LDA predicts that WTiSe3Te (space group P3m1, trigonal) (under biaxial strain of -4.5% in the (0001) plane) has a density of states within about 0.4 eV of the Fermi level of 0.456 states/eV per atom.
r²SCAN gives CaFe2SiP (space group I4mm, tetragonal) a density of states within about 0.4 eV of the Fermi level of 0.705 states/eV per atom.